Simulation summary

Q: What does derived from HSE06, and from the study of self-trapping (r2SCAN, with the carrier's self-interaction removed), with any spin-orbit correction give for Ra₃TeO₆ (P1̄, #2)?
A: The computed band gap, with any spin-orbit shift, less the depth of the self-trapped electron's level is 2.32 eV.